DFT results

Ga2Al2NSb3 (Pm, #6) | GGA-PBE | volume of the conventional unit cell: 200.4 Å³ | number of atoms in the cell: 8 | volume per atom: 25.05 Å³
Ca3CoC4 (C2/m, #12) | HSE | volume of the conventional unit cell (Z = 2): 245.4 Å³ | volume per atom: 15.34 Å³
NiCo2Si2 (P3m1) | DFT-LDA | volume of the unit cell (5 atoms): 56.59 Å³
LaNi2Ag3 (P6/mmm, #191) | HSE | cell volume: 110.2 Å³ | number of formula units Z: 1 | volume per atom: 18.37 Å³
Cs2NaRhF6 (Fm-3m, #225) | r2SCAN-L | unit cell volume: 659.9 Å³ | number of formula units Z: 4
ZrRu2O5 (C2/m) | r²SCAN | unit cell volume (Z = 2): 184.5 Å³ | volume per atom: 11.53 Å³
YHg (R-3m) | r²SCAN | conventional cell volume (hexagonal axes): 167.1 Å³ | number of atoms in the cell: 6
Ta2Si3As (Pmma, #51) | r²SCAN | volume of the conventional unit cell (Z = 2): 206.9 Å³ | volume per atom: 17.24 Å³